First-principles data

PBEsol+DMFT predicts that cubic TaTiBa2O6 (space group Fm-3m) has a Sommerfeld coefficient γ of 11.70 mJ/(mol K²).

r2SCAN+rVV10 predicts that tetragonal Bi2SnMg (space group I-42d) has an E_hull of 99 meV atom⁻¹, an E_coh per atom of 2.62 eV atom⁻¹, a Fermi-level density of states of 0.002 per eV per atom, a band value of the electronic specific heat coefficient of 0.024 mJ/(mol K²), a ρ of 6.27 g cm⁻³ and an E_form (SOC) of -0.028 eV atom⁻¹.

r2SCAN, harmonic predicts that Mn3Co3Ga2 (space group Pmmm) has a vibrational contribution to the entropy at 298 K using the r²SCAN functional of 234.4 J/(mol K), a max. phonon frequency at q = 0 (r2SCAN, without NAC) of 282 cm⁻¹, a frequency of the leading phonon instability in r²SCAN (negative, 0 if no mode is unstable) of 0 cm⁻¹, a min ω_opt(Γ) (r2SCAN, < 0 if imaginary) of 126 cm⁻¹, a r2SCAN phonon frequency averaged over all modes of 191 cm⁻¹ and a zero-point vibrational energy (ZPVE) from the r2SCAN meta-GGA of 35.5 meV atom⁻¹.

PBEsol+DMFT gives Ti2InN (space group P63/mmc) a Sommerfeld coefficient γ of 6.924 mJ/(mol K²).

r²SCAN predicts that tetragonal ZnIrSc2 (space group P4/mmm) has an E_hull of 7 meV atom⁻¹, an E_coh per atom of 4.94 eV atom⁻¹, a Fermi-level density of states of 0.39 per eV per atom, a band value of the electronic specific heat coefficient of 3.68 mJ/(mol K²), a ρ of 8.26 g cm⁻³ and an E_form (SOC) of -0.773 eV atom⁻¹.

PBEsol+DMFT predicts that tetragonal IrFeRbAs2 (space group I-4m2) has a Sommerfeld coefficient γ of 11.315 mJ/(mol K²).

r²SCAN predicts that Ce2ZrTiN5 (space group Cmc21) has an E_hull of 36 meV atom⁻¹, an E_coh per atom of 6.42 eV atom⁻¹, a Fermi-level density of states of 0.50 per eV per atom, a band value of the electronic specific heat coefficient of 10.62 mJ/(mol K²) and a ρ of 6.79 g cm⁻³.

PET-OMAD-S (machine-learned potential) gives tetragonal ZrHfCO (space group P4/mmm) a minimum optical phonon frequency ω_min at the Γ point (imaginary modes negative) of 159.0 cm⁻¹, an isotropically averaged linear thermal expansion coefficient (TEC) at 300 K of 7.754 ppm/K, a CTE perpendicular to c at 300 K of 9.827 ppm/K, a linear thermal expansion coefficient parallel to the c axis at 300 K of 3.608 ppm/K, a Grüneisen constant γ at 300 K of 1.786 and a Cp (300 K) of 82.44 J/(mol K).

r2SCAN+rVV10 gives a-Si0.65B0.26Al0.09O1.825 (remark: a learned potential made the glass) a vibrational entropy at 300 K of 1.68 k_B per atom and an E_ZPE of 110 meV atom⁻¹.

r2SCAN+rVV10 predicts that a-Sb0.4Se0.47S0.13 (remark: a learned potential made the glass) has a vibrational entropy at 300 K of 5.23 k_B per atom and an E_ZPE of 23.8 meV atom⁻¹.

r²SCAN predicts that A15-type V3Ge has an E_hull of 0.0 meV atom⁻¹, an E_coh per atom of 4.86 eV atom⁻¹, a Fermi-level density of states of 1.31 per eV per atom, a band value of the electronic specific heat coefficient of 12.36 mJ/(mol K²) and a ρ of 7.05 g cm⁻³. In experiments on it, the Sommerfeld coefficient is 30 mJ/(mol K²).

r²SCAN predicts that cubic GaZnTi6 (space group Pm-3) has an E_hull of 6 meV atom⁻¹, an E_coh per atom of 4.29 eV atom⁻¹, a Fermi-level density of states of 0.51 per eV per atom, a band value of the electronic specific heat coefficient of 9.68 mJ/(mol K²) and a ρ of 5.47 g cm⁻³.